Computed values

- gamma-magnesium orthogermanate: Boltzmann equation in the hybrid HSE06 coherence fraction κC/κL at 300 K (HSE06, BTE) 2.25 %, ratio of largest to smallest principal lattice thermal conductivity at 300 K from the phonon Boltzmann equation at the HSE06 level 1.00, κL along the lowest-κ direction at 300 K (HSE06, BTE) 31.18 W/mK, average phonon broadening relative to mode frequency at 300 K from the BTE with the HSE06 hybrid functional 0.87 %, directionally averaged HSE06 κL at 300 K 31.18 W/mK
- CoPt3O6 (Cmmm, No. 65): Boltzmann equation in the hybrid HSE06 coherence fraction κC/κL at 300 K (HSE06, BTE) 0.60 %, average phonon broadening relative to mode frequency at 300 K from the BTE with the HSE06 hybrid functional 1.04 %
- Lu2MoO6 (P321): Boltzmann equation in the hybrid HSE06 coherence fraction κC/κL at 300 K (HSE06, BTE) 30.00 %, ratio of largest to smallest principal lattice thermal conductivity at 300 K from the phonon Boltzmann equation at the HSE06 level 1.50, κL along the lowest-κ direction at 300 K (HSE06, BTE) 1.34 W/mK, mean phonon Γ/ω (HSE06, 300 K) 3.3 %, directionally averaged HSE06 κL at 300 K 1.57 W/mK